Computed values

Formula; Symmetry; Theory; Remark; Total spin moment [μB per formula unit]
N2VZr; P4/mmm; MS2; another spin order may be lower; 2.06
Mn3W5; I4/mmm; MS-B86bl; another spin order may be lower; 0.61
BaBi2MgZn; P2/m; DFT (r2SCAN); -; 0.00
P2SiSr; I-42d; DFT (r2SCAN); -; 0.00
CdF6HgNi; P-31c; r2SCAN+U; -; 0.00
CeF8Li2Lu; I-4; r2SCAN+U; -; 1.00
Tl2UBr6; P-1; r2SCAN+rVV10; -; 2.00
HHoTe; P-6m2; DFT (PBEsol); not the ground state; 3.91
V4Zn5; I4/mmm; DFT (r2SCAN); -; 0.00
Bi4Gd3LaY4; C2/m; DFT (r2SCAN); another spin order may be lower; 25.95
Bi2Te4Yb; I41/amd; DFT (r2SCAN); -; 0.1
SSeV; P3m1; DFT (LDA); doubtful; 0.00
CsAgTe; P63/mmc; DFT (PBE); -; 0.00
LiNbO3-type ZnGeO3; R3c; DFT (r2SCAN); -; 0.00
Mg6MnO8V; Fm-3m; r2SCAN+U; -; 2.00
FeO4V; Cmcm; r2SCAN+U; -; 0.00
BaLi2Mg2Si2; R-3m; r2SCAN+rVV10; -; 0.00
Fe5PtV2; C222; DFT (PBEsol); "doubtful; another spin order may be lower"; 7.74
Pt2MnGa; Fm-3m; DFT (PBE); another spin order may be lower; 4.11
VReSi4; P6422; DFT (r2SCAN); -; 0.00
CaBi2ZrS6; C2/c; DFT (r2SCAN); -; 0.00
Cs2MgAs2; Ibam; r2SCAN+rVV10; -; 0.00
Al2InMnS8Zn2; C2/m; BLYP; another spin order may be lower; 4.01
K2Na7Sb3; P-3m1; HSEsol; -; 0.00
Ga2SiTe5; C2; r2SCAN+rVV10; -; 0.00
GeO6Sr2Zr; P4/mbm; DFT (r2SCAN); -; 0.00
Fe3In; P63/mmc; DFT (PBEsol); another spin order may be lower; 6.67
Cd2CrP2O9; Cc; PBE+U; another spin order may be lower; 2.00
Li2MgO2; P-3m1; hybrid DFT (HSE06); -; 0.00
beta-O4TeV; -; r2SCAN+U; the magnetic order is undecided; 1.00
layered perovskite LiO4TiY; P-421m; r2SCAN+rVV10; -; 0.00
Au2Ho; I4/mmm; TM; other calculations of this phase find no net moment; 3.80